First-principles data

At the HSE06 level, rhombohedral Sr₃(AsO₄)₂ (R3̄m) shows a magnetic moment per formula unit of 0.00 μB.
According to mBEEF, rhombohedral Ce₂TeH₄ (R3̄m) (remark: another spin order may be lower) has a magnetic moment per formula unit of 2.00 μB.
According to r2SCAN, Ti3V2Ga3 (Immm) has a magnetic moment per formula unit of 0.00 μB.
At the PBEsol level, orthorhombic LaMgZn₂ (Cmcm) shows a magnetic moment per formula unit of 0.00 μB.
At the r2SCAN level, orthorhombic BaSr₄Ga₂ (Cmmm) shows a magnetic moment per formula unit of 0.00 μB.
According to r2SCAN, LaBi3O6 (P2/c) has a magnetic moment per formula unit of 0.00 μB.
According to r²SCAN+U, perovskite FeTiO₃ (Pnma) has a magnetic moment per formula unit of 0.00 μB.
According to r2SCAN, orthorhombic KMg₂InCl₆ (Pmn2₁) has a magnetic moment per formula unit of 0.00 μB.
According to r²SCAN+rVV10, Cd2Ga3P3Se2 (C2) has a magnetic moment per formula unit of 0.00 μB.
According to r2SCAN, orthorhombic CdZrO₃ (Pna2₁) has a magnetic moment per formula unit of 0.00 μB.
At the PBE+U level, Pb5ZrMn4O15 (Pmm2) (remark: another spin order may be lower) shows a magnetic moment per formula unit of 12.07 μB.
At the r2SCAN level, tetragonal Na₂Ta₄W₅H₁₀ (I4/mmm) shows a magnetic moment per formula unit of 0.00 μB.